Q: What does r2SCAN+rVV10 give for Ho3PON4 (space group No. 140) (remark: 4f moments left out)?
A: The magnetic moment is 0.00 μB per formula unit.

Q: What does optPBE-vdW give for MnCoC2 (space group No. 6) (remark: another spin order may be lower)?
A: The magnetic moment is 2.53 μB per formula unit.

Task: estimate the rSCAN result for MoSn2S6 (space group No. 12) (remark: another spin order may be lower).
Answer: total spin moment per formula unit 1.59 μB

Task: estimate the PBEsol result for KCu4Te2S (space group No. 123).
Answer: magnetic moment 0.00 μB/formula unit

Q: What does r²SCAN give for KSbO3-type La3Ir3O11 (remark: the magnetic order is undecided)?
A: The total magnetic moment is 0.5 μB/formula unit.

Q: What does r2SCAN+rVV10 give for Ba2HoSbO6 (space group Fm-3m) (remark: 4f moments left out)?
A: The net magnetic moment is 0.00 μB/formula unit.

Task: estimate the r²SCAN result for LiAgO (space group No. 139).
Answer: magnetic moment per formula unit 0.00 μB

Task: estimate the rev-vdW-DF2 result for AuTa2S6 (space group No. 12).
Answer: magnetic moment 0.00 μB/formula unit

Task: estimate the r²SCAN result for RaPd2Hg2 (space group I4/mmm).
Answer: net moment 0.00 μB/formula unit

Task: estimate the WC result for PdCo5GeSi5 (space group No. 25) (remark: another spin order may be lower).
Answer: net magnetic moment 2.01 μB per formula unit

Q: What does r²SCAN give for CaMg2Hg (space group No. 63)?
A: The total spin moment per formula unit is 0.00 μB.

Task: estimate the vdW-DF3-opt2 result for Cs2NaGaAs2 (space group No. 72).
Answer: magnetic moment per formula unit 0.00 μB

Q: What does HSE03 give for CoPd2 (space group Cmcm) (remark: another spin order may be lower)?
A: The magnetic moment per formula unit is 2.85 μB.

Task: estimate the r2SCAN+rVV10 result for Tl2SnTe5 (space group No. 140).
Answer: total magnetization per formula unit 0.00 μ_B

Q: What does r2SCAN+U give for CuZnNiO3 (space group P-1)?
A: The total magnetic moment is 0.00 μB/formula unit.

Q: What does r2SCAN+U give for Li4VCl6F (space group No. 160)?
A: The total magnetic moment is 2.00 μB per formula unit.